Calculated properties

| formula | symmetry | functional | result |
|---|---|---|---|
| GaCu2Ca2 | Immm, #71 | r2SCAN meta-GGA | single-crystal elastic constant C11 105 GPa; single-crystal elastic constant C12 56.9 GPa; single-crystal elastic constant C13 28.5 GPa; single-crystal elastic constant C22 90.3 GPa; single-crystal elastic constant C23 26.6 GPa; single-crystal elastic constant C33 86.5 GPa |
| PdTeI | P42/mmc, #131 | r²SCAN+rVV10 | single-crystal elastic constant C11 55.2 GPa; single-crystal elastic constant C12 17.3 GPa; single-crystal elastic constant C13 14.2 GPa; single-crystal elastic constant C33 88.7 GPa; single-crystal elastic constant C44 13.1 GPa; single-crystal elastic constant C66 16.4 GPa |